Computed values

At the r2SCAN+rVV10 with HSE06 band edges level, Ia3̄ La₂O₃ (110)/P4̄m2 CdZnTe₂ (100) [zincblende (110)] shows a valence band discontinuity ΔE_v (positive if higher in La₂O₃) of -1.32 eV and a conduction band discontinuity ΔE_c (positive if higher in La₂O₃) of 2.06 eV.